First-principles data

Task: estimate the r²SCAN, quasi-harmonic to first order, at constant pressure, with the electrons' part, if any result for Mg2Ni4SnSb in P4/mmm, No. 123.
Answer: CP (r²SCAN, T = 300 K) 198.4 J/(mol K)